Simulation summary

We ran r²SCAN on monoclinic As2 Bi3 La6 Sb1 (C2/m) and found that its shortest Bi–neighbor distance in the first coordination shell is 3.259 angstrom and its longest center-to-vertex distance in the Bi coordination polyhedron is 3.331 angstrom.